{"compound": "vanadium tungsten selenide (VW4Se10)", "space_group": "R3m", "system": "T = 600 K", "method": "r²SCAN+rVV10", "frequency below which heat is carried in 100 nm grains (50%) [cm-1]": 76, "frequency below which heat is carried in 100 nm grains (90%) [cm-1]": 121}
{"compound": "sodium titanium oxide (Na4TiO4)", "space_group": "P-1", "system": "T = 300 K", "method": "r²SCAN", "frequency below which heat is carried in 100 nm grains (50%) [cm-1]": 79, "frequency below which heat is carried in 100 nm grains (90%) [cm-1]": 201}
{"compound": "SmSI", "space_group": "R-3m", "system": "T = 600 K", "method": "r²SCAN+rVV10", "frequency below which heat is carried in 100 nm grains (50%) [cm-1]": 43, "frequency below which heat is carried in 100 nm grains (90%) [cm-1]": 105}
{"compound": "Mn2VSe4", "space_group": "C2/m", "system": "at 300 K", "method": "r²SCAN", "frequency below which heat is carried in 100 nm grains (50%) [cm-1]": 63, "frequency below which heat is carried in 100 nm grains (90%) [cm-1]": 143}
{"compound": "bismuth copper zirconium sulfide (BiCuZrS4)", "space_group": "Imma", "system": "T = 300 K", "method": "r²SCAN", "frequency below which heat is carried in 100 nm grains (50%) [cm-1]": 40, "frequency below which heat is carried in 100 nm grains (90%) [cm-1]": 160}
{"compound": "CsZn4(BO3)3", "space_group": "P2/c", "system": "T = 300 K", "method": "r²SCAN", "frequency below which heat is carried in 100 nm grains (50%) [cm-1]": 46, "frequency below which heat is carried in 100 nm grains (90%) [cm-1]": 123}
{"compound": "barium lanthanum silver sulfide (BaLaAgS3)", "space_group": "Pnma", "system": "T = 600 K", "method": "r²SCAN+rVV10", "frequency below which heat is carried in 100 nm grains (50%) [cm-1]": 49, "frequency below which heat is carried in 100 nm grains (90%) [cm-1]": 119}
{"compound": "zirconium vanadium oxide (ZrVO4)", "space_group": "C2/m", "system": "T = 300 K", "method": "r²SCAN+U", "frequency below which heat is carried in 100 nm grains (50%) [cm-1]": 83, "frequency below which heat is carried in 100 nm grains (90%) [cm-1]": 334}
{"compound": "BaAu2SnS4", "space_group": "I222", "system": "at 300 K", "method": "r²SCAN+rVV10", "frequency below which heat is carried in 100 nm grains (50%) [cm-1]": 33, "frequency below which heat is carried in 100 nm grains (90%) [cm-1]": 81}
{"compound": "potassium yttrium copper oxide (KYCu2O4)", "space_group": "P4/mmm", "system": "T = 600 K", "method": "r²SCAN", "frequency below which heat is carried in 100 nm grains (50%) [cm-1]": 116, "frequency below which heat is carried in 100 nm grains (90%) [cm-1]": 348}
{"compound": "calcium silver phosphide (CaAgP)", "space_group": "Pnma", "system": "T = 600 K", "method": "r²SCAN", "frequency below which heat is carried in 100 nm grains (50%) [cm-1]": 44, "frequency below which heat is carried in 100 nm grains (90%) [cm-1]": 209}
{"compound": "indium telluride (In4Te3)", "space_group": "Pnnm", "system": "T = 300 K", "method": "r²SCAN+rVV10", "frequency below which heat is carried in 100 nm grains (50%) [cm-1]": 23, "frequency below which heat is carried in 100 nm grains (90%) [cm-1]": 60}
{"compound": "CsBeCl3", "space_group": "C2/m", "system": "at 300 K", "method": "r²SCAN+rVV10", "frequency below which heat is carried in 100 nm grains (50%) [cm-1]": 30, "frequency below which heat is carried in 100 nm grains (90%) [cm-1]": 104}
{"compound": "Li2TeO4", "space_group": "P4122", "system": "T = 600 K", "method": "r²SCAN", "frequency below which heat is carried in 100 nm grains (50%) [cm-1]": 58, "frequency below which heat is carried in 100 nm grains (90%) [cm-1]": 195}
{"compound": "CuBSe2", "space_group": "C2/m", "system": "T = 600 K", "method": "r²SCAN", "frequency below which heat is carried in 100 nm grains (50%) [cm-1]": 72}
{"compound": "Ba2Si5N8", "space_group": "Pmn21", "system": "T = 600 K", "method": "r²SCAN", "frequency below which heat is carried in 100 nm grains (50%) [cm-1]": 213, "frequency below which heat is carried in 100 nm grains (90%) [cm-1]": 611}
{"compound": "Ca2Nb2O7", "space_group": "C2/m", "system": "at 300 K", "method": "r²SCAN", "frequency below which heat is carried in 100 nm grains (50%) [cm-1]": 73, "frequency below which heat is carried in 100 nm grains (90%) [cm-1]": 281}
{"compound": "aluminum titanium oxide (Al4TiO8)", "space_group": "C2/m", "system": "T = 300 K", "method": "r²SCAN", "frequency below which heat is carried in 100 nm grains (50%) [cm-1]": 179, "frequency below which heat is carried in 100 nm grains (90%) [cm-1]": 377}
{"compound": "SrNi2TeO6", "space_group": "R3", "system": "T = 600 K", "method": "r²SCAN+U", "frequency below which heat is carried in 100 nm grains (50%) [cm-1]": 59, "frequency below which heat is carried in 100 nm grains (90%) [cm-1]": 160}
{"compound": "Zn2TeO5", "space_group": "C2/c", "system": "T = 600 K", "method": "r²SCAN", "frequency below which heat is carried in 100 nm grains (50%) [cm-1]": 71, "frequency below which heat is carried in 100 nm grains (90%) [cm-1]": 415}
{"compound": "Mg3Mn2O8", "space_group": "Cmce", "system": "at 300 K", "method": "r²SCAN+U", "frequency below which heat is carried in 100 nm grains (50%) [cm-1]": 102, "frequency below which heat is carried in 100 nm grains (90%) [cm-1]": 253}
{"compound": "Ba3HfF10", "space_group": "Cmcm", "system": "at 300 K", "method": "r²SCAN", "frequency below which heat is carried in 100 nm grains (50%) [cm-1]": 56, "frequency below which heat is carried in 100 nm grains (90%) [cm-1]": 359}
{"compound": "CrGeSe3", "space_group": "R-3", "system": "T = 600 K", "method": "r²SCAN+rVV10", "frequency below which heat is carried in 100 nm grains (50%) [cm-1]": 54, "frequency below which heat is carried in 100 nm grains (90%) [cm-1]": 93}
{"compound": "barium praseodymium palladium oxide (BaPr2PdO5)", "space_group": "P4/mbm", "system": "T = 300 K", "method": "r²SCAN", "frequency below which heat is carried in 100 nm grains (50%) [cm-1]": 94, "frequency below which heat is carried in 100 nm grains (90%) [cm-1]": 318}
{"compound": "β-LaSc3(BO3)4", "space_group": "R32", "system": "T = 300 K", "method": "r²SCAN", "frequency below which heat is carried in 100 nm grains (50%) [cm-1]": 105, "frequency below which heat is carried in 100 nm grains (90%) [cm-1]": 289}
{"compound": "nickel rhodium tantalum oxide (NiRhTaO6)", "space_group": "P42nm", "system": "T = 600 K", "method": "r²SCAN+U", "frequency below which heat is carried in 100 nm grains (50%) [cm-1]": 81, "frequency below which heat is carried in 100 nm grains (90%) [cm-1]": 253}
{"compound": "barium praseodymium zinc oxide (BaPr2ZnO5)", "space_group": "I4/mcm", "system": "T = 600 K", "method": "r²SCAN", "frequency below which heat is carried in 100 nm grains (50%) [cm-1]": 63, "frequency below which heat is carried in 100 nm grains (90%) [cm-1]": 254}
{"compound": "CuCo2(AsO4)2", "space_group": "P-1", "system": "T = 300 K", "method": "r²SCAN+U", "frequency below which heat is carried in 100 nm grains (50%) [cm-1]": 76, "frequency below which heat is carried in 100 nm grains (90%) [cm-1]": 186}
{"compound": "barium bismuth ruthenium oxide (BaBiRuO6)", "space_group": "P312", "system": "T = 600 K", "method": "r²SCAN", "frequency below which heat is carried in 100 nm grains (50%) [cm-1]": 54, "frequency below which heat is carried in 100 nm grains (90%) [cm-1]": 211}
{"compound": "elpasolite (K2NaAlF6)", "system": "T = 300 K", "method": "r²SCAN", "frequency below which heat is carried in 100 nm grains (50%) [cm-1]": 68, "frequency below which heat is carried in 100 nm grains (90%) [cm-1]": 263}
{"compound": "BaSr2Bi2", "space_group": "P-3m1", "system": "at 600 K", "method": "r²SCAN+rVV10", "frequency below which heat is carried in 100 nm grains (50%) [cm-1]": 32, "frequency below which heat is carried in 100 nm grains (90%) [cm-1]": 60}
{"compound": "Bi2MnRuO8", "space_group": "Cmmm", "system": "at 300 K", "method": "r²SCAN+U", "frequency below which heat is carried in 100 nm grains (50%) [cm-1]": 84, "frequency below which heat is carried in 100 nm grains (90%) [cm-1]": 226}